1. Bi2In2P2Se3 (R3m): rev-vdW-DF2 total magnetic moment 0.00 μB/formula unit
2. Th2Zn17-type Y2Co17: r2SCAN total magnetic moment 28.81 μB/formula unit
3. CsRbSc2O4 (No. 99): r²SCAN+rVV10 total magnetic moment 0.00 μB/formula unit
4. Sr3MoTe5 (P21/m): r2SCAN total magnetic moment 0.00 μB/formula unit
5. Na6CrNi5O12 (No. 2): PBE+U (remark: another spin order may be lower) total magnetic moment 7.99 μB/formula unit
6. V2FeB6 (No. 166): r2SCAN total magnetic moment 0.00 μB/formula unit
7. TlAg47S24 (Amm2): r²SCANh total magnetic moment 0.00 μB/formula unit
8. Mg2Ni9Ga8 (No. 166): r2SCAN total magnetic moment 0.00 μB/formula unit
9. Zr5Sn3C (No. 193): r2SCAN total magnetic moment 0.00 μB/formula unit
10. InGa3Te4 (No. 97): r²SCAN+rVV10 total magnetic moment 0.00 μB/formula unit
11. Sr2Fe2OS2F2 (No. 139): vdW-DF-C09 (remark: other calculations of this phase find no net moment) total magnetic moment 7.17 μB/formula unit
12. HgBe4Te4Se (R3m): r2SCAN total magnetic moment 0.00 μB/formula unit